First-principles data

Task: estimate the DFT (r2SCAN) result for Pd14PtTe (Amm2, #38).
Answer: total magnetic moment per atom 0.22 Bohr magnetons per atom

Task: estimate the r²SCAN+rVV10 result for RbMnP (P4/nmm, #129).
Answer: total magnetic moment per atom 0.00 Bohr magnetons per atom